First-principles data

According to GGA-PBEsol, TiWAl6 (space group P4/mmm) has a volume per atom of 15.1 Å³/atom. At the r²SCAN level, orthorhombic RuCe2CN2 (space group No. 71) shows a volume per atom of 14.1 Å³/atom.